First-principles data

PET-OMAD-S (machine-learned potential) gives ScZrN (P-6m2) a unit-cell volume (6 atoms) of 93.02 Å³ and a volume per atom of 15.50 Å³.
DFT (PBEsol) gives ILu₃O₄ (P4/mmm) a unit cell volume of 133.2 Å³ and a number of formula units Z of 1.
DFT (PBEsol) predicts that BiSb₃Te₆ (C2/c) has a unit cell volume of 1240 Å³, a number of formula units Z of 4 and a volume per atom of 30.99 Å³.
CHGNet 0.3.0+D3(BJ) (machine-learned potential) predicts that MoSeTe (P6₃mc) has a unit-cell volume of 130.8 Å³ and a number of atoms in the cell of 6.
r²SCAN+rVV10 gives NaC2H (Pbcm) a unit-cell volume of 188.0 Å³ and a number of atoms in the cell of 16.
DFT (PBEsol) gives Al3NiRh (P3m1) a unit-cell volume of 72.07 Å³ and a number of atoms in the cell of 5.
HSE06 hybrid DFT predicts that As₂Cd₂Ra (P-3m1) has a volume of the conventional unit cell of 144.0 Å³, a number of atoms in the cell of 5 and a volume per atom of 28.81 Å³.
SevenNet-l3i5 (machine-learned potential) gives Hf₂O₈SiSn (Immm) a unit cell volume of 275.1 Å³ and a number of formula units Z of 2.
DFT (PBEsol) gives SbScTe (Pnma) a unit cell volume (12 atoms) of 294.1 Å³ and a volume per atom of 24.51 Å³.
DFT (PBEsol) predicts that GeO₈Si₃ (P1) (remark: doubtful) has a volume of the conventional unit cell of 211.6 Å³, a number of formula units Z of 1 and a volume per atom of 17.63 Å³.
DFT-LDA predicts that zinc-blende SiGe (F-43m) has a unit cell volume of 164.7 Å³ and a number of atoms in the cell of 8.
MACE-MPA-0 (machine-learned potential) gives Sc2GaAlO6 (Cm) a unit cell volume (20 atoms) of 221.1 Å³ and a volume per atom of 11.06 Å³.
rVV10 gives As₂F₂O₆Ti (P-3m1) a unit cell volume of 155.8 Å³, a number of formula units Z of 1 and a volume per atom of 14.17 Å³.
PET-OMAD-S (machine-learned potential) predicts that InMg₂PtSr (I4mm) has a unit cell volume (10 atoms) of 242.1 Å³.
r²SCAN+rVV10 predicts that F₅HgRb₃ (P6₃/mcm) has a volume of the unit cell of 340.9 Å³ and a number of formula units Z of 2.
r2SCAN meta-GGA predicts that LaPtAuCd2 (P4/nmm) has a cell volume V of 229.3 Å³ and a number of atoms in the cell of 10.
optB88-vdW gives V3P (Pm-3n) a unit cell volume of 98.97 Å³, a number of formula units Z of 2 and a volume per atom of 12.37 Å³.
r²SCAN+SOC gives PtW (P-1) a unit cell volume of 61.38 Å³ and a number of atoms in the cell of 4.
DFT (PBEsol) gives AgLaPt₂Si₂ (P-3m1) a unit cell volume of 109.3 Å³ and a number of formula units Z of 1.
r2SCAN meta-GGA predicts that AgLa₂Pd₂ (Cmmm) has a volume of the conventional unit cell of 245.5 Å³, a number of formula units Z of 2 and a volume per atom of 24.55 Å³.
DFT (PBE) predicts that Be₃MgO₄ (Cm) has a volume of the unit cell of 132.4 Å³, a number of atoms in the cell of 16 and a volume per atom of 8.276 Å³.
DFT (PBEsol) predicts that MoTa₂W₅ (P-4m2) has a unit cell volume (8 atoms) of 128.2 Å³.
DFT (PBEsol) predicts that Ca2Pt2Cd (Immm) has a unit cell volume (10 atoms) of 217.4 Å³.
GFN1-xTB (tight binding) gives WV3C4 (P-3m1) a cell volume (8 atoms) of 73.58 Å³ and a volume per atom of 9.197 Å³.